DFT results

Q: What does r²SCAN give for largely disordered Zr3Ir/amorphous Al2O3, with 2 O/nm² at the interface (remark: a learned potential made the glass; this method failed its lab check)?
A: The Φm,eff is 3.554 eV.

Q: What does r²SCAN give for Tl3Ta/amorphous HfO2 (remark: a learned potential made the glass; this method failed a lab check: effective work function on HfO₂)?
A: The Φm,eff is 3.859 eV.

Task: estimate the r²SCAN result for crystalline Hf3WC4 on amorphous Al2O3 with 4.5 O/nm² between them (remark: a learned potential made the glass; this method failed its lab check).
Answer: Φm,eff 3.850 eV

Q: What does r²SCAN give for OsRu/amorphous Al2O3 (remark: a learned potential made the glass; this method failed a lab check: effective work function on HfO₂)?
A: The Φm,eff is 4.627 eV.

Task: estimate the r²SCAN result for Zr3Nb on amorphous ZrO2 (remark: a learned potential made the glass; this method failed a lab check: effective work function on HfO₂).
Answer: Φm,eff 3.798 eV

Q: What does r²SCAN give for largely disordered La3Ta/amorphous ZrO2 (remark: a learned potential made the glass; this method failed its lab check)?
A: The Φm,eff is 3.407 eV.

Q: What does r²SCAN give for Pt3Pb/amorphous HfO2 (remark: a learned potential made the glass; this method failed a lab check: effective work function on HfO₂)?
A: The Φm,eff is 4.614 eV.

Q: What does r²SCAN give for AlSr/amorphous ZrO2 (remark: a learned potential made the glass; this method failed a lab check: effective work function on HfO₂)?
A: The Φm,eff is 3.482 eV.

Q: What does r²SCAN give for Ba/amorphous HfO2 (remark: a learned potential made the glass; this method failed a lab check: effective work function on HfO₂)?
A: The Φm,eff is 3.299 eV.